DFT results

r2SCAN meta-GGA predicts that Ba2CrO5 (C2/m) (remark: elastically unstable) has a C46 of -1.4 GPa.
r2SCAN meta-GGA gives a (10-10) slab of Ca-La-In compound CaLa5In3 (P-62m) (top layer La2In, then CaLaIn) a perpendicular relaxation of the outermost indium atoms away from the slab's central plane of -0.13 Å.
r2SCAN meta-GGA predicts that PbZr3O4F6 (Fm-3m) has an occupation n_6s per Pb atom of 1.9, a band center ε_6s − E_VBM of occupied Pb states of -5.83 eV, an occupation n_6p per Pb atom of 0.7, a band center ε_6p − E_VBM of occupied Pb states of -4.17 eV, an occupation n_4d per Zr atom of 1.6 and a band center ε_4d − E_VBM of occupied Zr states of -4.79 eV.
HSE06 hybrid DFT gives Ba2OPo (P4/nmm) a lowest optical-branch frequency at the BZ center (negative for an imaginary mode) of 31.37 cm-1.
DFT (PBEsol) predicts that Li2Cu7Ga3 (I4/mmm) has an ωln of 11.2 meV, a London magnetic penetration depth of the defect-free crystal of 29 nm, a coherence length ξ of the defect-free superconductor of 9162 nm and a product λ⟨ω²⟩ of EPC constant and mean square phonon frequency of 120 meV².
r2SCAN meta-GGA predicts that V4Pt2CN (P-3m1) has a ⟨q_Bader⟩(V) of 1.38 e, a ⟨q_Bader⟩(Pt) of -1.00 e, a ⟨q_Bader⟩(C) of -1.78 e and a ⟨q_Bader⟩(N) of -1.75 e.
r2SCAN+rVV10 predicts that BaSc2Sb2 (barium scandium antimonide) (I4/mmm) has an imaginary part of the dielectric constant due to interband transitions at 3 eV of 8.6 and an imaginary part of the dielectric constant due to interband transitions at 5 eV of 8.7.
r2SCAN+rVV10 gives P21/c La2SiO5(10-1) on P-3m1 MgCl2(0001) a W_sep of 0.258 J m-2, a shortest interatomic distance across the interface of 2.99 Å and a dipole potential step across the interface of 0.313 eV.
DFT (PBEsol) predicts that Si2CN4 (Pc) has a calculated width of the largest electronic gap close to EF of 4.276 eV and a calculated electronic gap between occupied and empty levels of 4.276 eV.
r2SCAN+U gives a neutral Mn vacancy in MnPO4 (Pnma) (Mn-rich) an E_f of 9.25 eV.
r2SCAN+rVV10 gives MnPtO4 (manganese platinum oxide) (P-1) a highest spin magnetic moment among all atomic sites of 2.711 Bohr magnetons.
PET-OMAD-S (machine-learned potential) predicts that BaScAuTe3 (barium scandium gold telluride) (P21/m) has a lowest optical-branch frequency at the BZ center (negative for an imaginary mode) of 30.01 cm-1.
r2SCAN meta-GGA predicts that ZnAl4As4Se (R3m) (at 600 K) has a lattice thermal conductivity κL in the a direction of 12 W/(m·K), a κL along b of 12 W/(m·K) and a κL,c of 6.8 W/(m·K).
Measurements on AgFeO2 (R-3m) find a density of 6.39 g/cm³ (delafossite, single crystal, Berman balance in toluene). r2SCAN+U gives delafossite AgFeO2 (R-3m) an elastic shear modulus of 40.7 GPa, a Young's modulus (Y) of 112 GPa, a Poisson's ratio ν of 0.37, a density of 6.51 g/cm³, a B of 143 GPa and an elastic anisotropy (universal index) of 7.2.
r2SCAN meta-GGA gives La6CoIrSn2 (C2/m) a mean Bader atomic volume of lanthanum of 26.7 Å^3, a mean Bader atomic volume of cobalt of 22.4 Å^3, a mean Bader atomic volume of iridium of 31.2 Å^3 and a mean Bader atomic volume of tin of 53.2 Å^3.
r2SCAN meta-GGA gives Zn2InSbO6 (C2/c) a volume per atom of 13.4 Å³ per atom.
r2SCAN+rVV10 with HSE06 band edges gives Cl incorporated on the S sublattice in NbS3 (niobium sulfide) (P21/c) (4e site at (0.13, 0.07, 0.92), most favorable growth conditions for the defect) a formation energy (EF = Eg/2) of 1.13 eV.
PET-MAD-S 1.6 (machine-learned potential) predicts that kesterite Cu2ZnSnSe4 ((001) in-plane biaxial strain of +2%) has an E_strained − E_unstrained of 3.555 meV atom⁻¹ and a ⟨σ∥⟩ (tension positive) of 1.211 GPa.
r2SCAN meta-GGA gives AgVS2 (silver vanadium sulfide) (P63/mmc) a magnetic moment per atom of 0.00 Bohr magnetons per atom.
r2SCAN meta-GGA gives W9Si (tungsten silicide) (Cmmm) a formation energy of 0.05 eV per atom.
r2SCAN with spin–orbit coupling gives ScMnRu (Imma) a magneto-crystalline anisotropy energy density K_MCA of 1.72 MJ/m³ and a magnetocrystalline anisotropy energy of 0.52 meV per magnetic atom.
HSE06 hybrid DFT gives the Cs-Rb-Au-Bi compound Cs3RbAu2Bi2 (Pm) a calculated direct gap Eg^dir of 1.39 eV, a calculated energy gap including spin-orbit interaction of 1.37 eV and a calculated smallest same-k valence-to-conduction gap with SOC of 1.42 eV.
r2SCAN+rVV10 with HSE06 band edges predicts that F incorporated on the Se sublattice in Ag2SnSe3 (silver tin selenide) (Imm2) (Wyckoff 4d, x = 0, y = 0.17, z = 0.25, most favourable chemical potentials for this defect) has a formation energy (EF = Eg/2) of 1.13 eV.
AM05 predicts that In2Te3 (indium telluride) (R-3c) has an average DOS within approximately ±0.2 eV of the Fermi level of 0.138 states/eV per atom.